Calculated properties

* LiTa11Si24 [C2]: PBEsol formation enthalpy -0.5 eV atom⁻¹
* VAu5 [P2/m], +1.5% biaxial strain in the (001) plane: r2SCAN net magnetization 0.0 μ_B/atom
* Ba3Tl4O9 [R3]: r2SCAN CBM effective mass 0.30 m0
* CrZnAl2 [I-4m2]: r2SCAN Cr–Al nearest-neighbor distance 2.68 angstrom, Zn–Al nearest-neighbor distance 2.68 angstrom
* α2-AlTi3, palladium at the aluminum position, 1/6 substitution: vdW-DF-C09 (remark: doubtful: it includes the strain energy of another functional's geometry) energy of substitution 0.5 eV
* ordered PdGa0.5Al0.5 [P21]: r2SCAN intensity reflection coefficient at 450 nm 51 %, intensity reflection coefficient at 550 nm 55 %, intensity reflection coefficient at 633 nm 52 %, intensity reflection coefficient at 650 nm 52 %
* BaAl4S7 [Pmn21], holes: HSE06 + spin-orbit coupling thermopower at 900 K for a doping level of 1e+18 cm⁻³ 723 μV/K, thermopower at 900 K for a doping level of 1e+19 cm⁻³ 525 μV/K, thermopower at 900 K for a doping level of 1e+20 cm⁻³ 327 μV/K, thermopower at 900 K for a doping level of 1e+21 cm⁻³ 138 μV/K
* Ni2AlGa [P4/mmm], on the lattice of Pd2AlGa: r2SCAN average DOS within approximately ±0.2 eV of the Fermi level 0.500 states/eV per atom, Fermi-surface average of v_F 6.141 10⁵ m/s, largest on-site spin moment 0.000 Bohr magnetons
* Ru3MgY4 [P4/mmm]: r2SCAN intensity reflection coefficient at 450 nm 42 %, intensity reflection coefficient at 550 nm 48 %, intensity reflection coefficient at 633 nm 54 %, intensity reflection coefficient at 650 nm 54 %
* Sn7Zr10 [P-31m]: r2SCAN intensity reflection coefficient at 450 nm 44 %, intensity reflection coefficient at 550 nm 46 %, intensity reflection coefficient at 633 nm 48 %, intensity reflection coefficient at 650 nm 48 %
* Zn5Pt4Ir [P4/mmm]: r2SCAN DOS at the Fermi level 0.28 per eV per atom
* VIrPdO6 [P-31c]: r2SCAN electron mass m* in the basal (ab) plane 1.5 m0, m_e*[001] 0.41 m0